AgZn3InS5 (C2221) / r2SCAN / net moment 0.00 μB/formula unit